At the r2SCAN level, Cd<sub>2</sub>Hg<sub>4</sub>Te<sub>3</sub>SSe<sub>2</sub> (P1) shows a cell volume V of 379.0 Å³ and a number of formula units Z of 1.

According to r2SCAN, InGaS<sub>2</sub> (P2<sub>1</sub>/m) has a unit-cell volume of 199.4 Å³ and a number of formula units Z of 2.

At the r2SCANh level, Pr<sub>3</sub>Ga<sub>3</sub>Ge<sub>2</sub>O<sub>10</sub>S<sub>3</sub> (P-62c) shows a volume of the conventional unit cell of 651.8 Å³ and a number of formula units Z of 2.

At the r2SCAN level, HfRh<sub>6</sub>Ge<sub>4</sub> (P-6m2) shows a cell volume (11 atoms) of 164.9 Å³.

According to PET-OMAD-S (machine-learned potential), Ag3GaAl2 (Pmmn) has a unit cell volume of 194.0 Å³ and a number of formula units Z of 2.

At the r2SCAN level, Ta5Se4 (I4/m) shows a unit cell volume (18 atoms) of 333.2 Å³.

At the r2SCAN level, SrZnSb (P6<sub>3</sub>/mmc) shows a unit cell volume (Z = 2) of 165.9 Å³.

At the r2SCAN level, MgCa<sub>3</sub>O<sub>4</sub> (Pmmm) shows a cell volume V of 102.6 Å³ and a number of formula units Z of 1.

At the HSE06 level, Sr<sub>4</sub>ZnCd (Cmmm) shows a unit cell volume of 480.2 Å³ and a number of atoms in the cell of 12.

At the vdW-DF3-opt2 level, corundum-type rhodium(III) oxide shows a volume of the conventional unit cell (hexagonal axes) of 318.6 Å³ and a number of formula units Z of 6.

According to SevenNet-l3i5 (machine-learned potential), TiMnO<sub>4</sub> (Cmmm) has a volume of the unit cell (Z = 2) of 123.8 Å³ and a volume per atom of 10.32 Å³.

At the BLYP level, strontium selenate (SrSeO<sub>4</sub>) (P2<sub>1</sub>/c) shows a unit cell volume (Z = 4) of 379.2 Å³.